- rhombohedral CaBi<sub>2</sub>SnO<sub>6</sub> in R3, No. 146: DFT (r2SCAN) maximum e<sub>33</sub> over all directions 4.57 C m⁻², largest longitudinal piezoelectric charge coefficient 194 pC/N, highest shear-mode piezoelectric charge coefficient 379 pC/N, absolute hydrostatic piezoelectric constant d<sub>h</sub> 33.1 pC/N, highest longitudinal piezoelectric coefficient g 136 mV m/N, maximum k_t² 40.6 %
- monoclinic Ba<sub>6</sub>Se<sub>5</sub> in C2/m, No. 12: r2SCAN+rVV10 density of states at the Fermi energy 0.40 per eV per atom
- cubic Ba<sub>6</sub>In<sub>2</sub>NF in Fm-3m, No. 225: r2SCAN+rVV10 ε′(633 nm) 1.7, imaginary part of the dielectric function at 633 nm 9.5
- tetragonal TaVPdAu in P4mm, No. 99: DFT (r2SCAN) Ta 5d projected DOS at the Fermi level (states/eV per Ta atom) 0.33, V 3d projected DOS at the Fermi level (states/eV per V atom) 0.76, Pd 4d projected DOS at the Fermi level (states/eV per Pd atom) 0.097, Au 5d projected DOS at the Fermi level (states/eV per Au atom) 0.085
- orthorhombic La<sub>4</sub>GeN<sub>2</sub> in Cmcm, No. 63: DFT (r2SCAN) Ge 4p orbital occupancy per atom 2.9, germanium 4p band centre (filled states only, Fermi level at zero) -1.52 eV, N 2p orbital occupancy per atom 3.9, nitrogen 2p band centre (filled states only, Fermi level at zero) -2.85 eV
- tetragonal SrMg<sub>2</sub>InSn in I4mm, No. 107, sheared by +3.6% between the [110] and [001] axes: DFT (r2SCAN) calculated band gap 0.0 eV
- Mg4CuZn in I422: PET-OMat-S (machine-learned potential) lowest optical-branch frequency at the BZ center (negative for an imaginary mode) 121.4 1/cm
- tetragonal ordered Hf<sub>0.2</sub>Ti<sub>0.8</sub>N in I4/mmm, No. 139: DFT (r2SCAN) calculated band gap 0.0 eV